r2SCAN+rVV10 predicts that CsCuAl2Br8 in P-3 has an electron density of states mass of 0.36 m_e, an effective density of conduction states at 300 K of 5.5e+18 per cm³, a distance to the next conduction band of 1.26 eV, a hole mass of 19 m_e, a hole density of states mass of 18 m_e and an effective density of valence states at 300 K of 2e+21 per cm³. DFT (r2SCAN) predicts that RaZnH4 in Pnma has an electron density of states mass of 1.8 m_e, an effective density of conduction states at 300 K of 6.3e+19 per cm³, a distance to the next conduction band of 0.23 eV, a hole mass of 1.8 m_e, a hole density of states mass of 5.3 m_e and an effective density of valence states at 300 K of 3.1e+20 per cm³. DFT (r2SCAN) predicts that CsNaNbOF5 in Pbcn has an electron density of states mass of 33 m_e, an effective density of conduction states at 300 K of 4.7e+21 per cm³, a distance to the next conduction band of 0.00 eV, a hole mass of 26 m_e, a hole density of states mass of 20 m_e and an effective density of valence states at 300 K of 2.3e+21 per cm³. DFT (r2SCAN) predicts that Ba2CaSi2O6 in R-3m has an electron density of states mass of 3.4 m_e, an effective density of conduction states at 300 K of 1.6e+20 per cm³, a distance to the next conduction band of 0.00 eV, a hole mass of 1.3 m_e, a hole density of states mass of 1.5 m_e and an effective density of valence states at 300 K of 4.5e+19 per cm³. DFT (r2SCAN) gives EuVO2(SeO3)2 in P-1 an electron density of states mass of 10 m_e, an effective density of conduction states at 300 K of 8.1e+20 per cm³, a distance to the next conduction band of its spin of 0.01 eV, a distance to the conduction bottom of the other spin of 2.31 eV, a hole mass of 9.3 m_e and a hole density of states mass of 5.3 m_e. r2SCAN+rVV10 predicts that C15H12N2O2 in P21 has an electron density of states mass of 10 m_e, an effective density of conduction states at 300 K of 8.5e+20 per cm³, a distance to the next conduction band of 0.00 eV, a hole mass of 13 m_e, a hole density of states mass of 11 m_e and an effective density of valence states at 300 K of 9.4e+20 per cm³. DFT (r2SCAN) predicts that RbAuH2 in I4/mcm has an electron density of states mass of 0.40 m_e, an effective density of conduction states at 300 K of 6.3e+18 per cm³, a distance to the next conduction band of 2.57 eV, a hole mass of 0.72 m_e, a hole density of states mass of 2.2 m_e and an effective density of valence states at 300 K of 8.4e+19 per cm³. DFT (r2SCAN) predicts that Tl3TiOF5 in P1 has an electron density of states mass of 8.4 m_e, an effective density of conduction states at 300 K of 6.1e+20 per cm³, a distance to the next conduction band of 0.13 eV, a hole mass of 1.9 m_e, a hole density of states mass of 2.4 m_e and an effective density of valence states at 300 K of 9.6e+19 per cm³. DFT (r2SCAN) predicts that strontium tantalum oxynitride in C2221 has an electron density of states mass of 1.5 m_e, an effective density of conduction states at 300 K of 4.8e+19 per cm³, a distance to the next conduction band of 0.01 eV, a hole mass of 1.2 m_e, a hole density of states mass of 3.2 m_e and an effective density of valence states at 300 K of 1.4e+20 per cm³. DFT (r2SCAN) gives CaAg2SiF8 in P2/m an electron density of states mass of 0.64 m_e, an effective density of conduction states at 300 K of 1.3e+19 per cm³, a distance to the next conduction band of 2.89 eV, a hole mass of 8.8 m_e, a hole density of states mass of 15 m_e and an effective density of valence states at 300 K of 1.4e+21 per cm³. DFT (r2SCAN) predicts that Ba7H12I2 in P-6 has an electron density of states mass of 3.7 m_e, an effective density of conduction states at 300 K of 1.8e+20 per cm³, a distance to the next conduction band of 0.02 eV, a hole mass of 1.8 m_e, a hole density of states mass of 3.3 m_e and an effective density of valence states at 300 K of 1.5e+20 per cm³. DFT (r2SCAN) predicts that Cs2BO3 in P63/mmc has an electron density of states mass of 11 m_e, an effective density of conduction states at 300 K of 8.7e+20 per cm³, a distance to the next conduction band of its spin of 0.00 eV, a distance to the conduction bottom of the other spin of 3.40 eV, a hole mass of 9.0 m_e and a hole density of states mass of 9.4 m_e.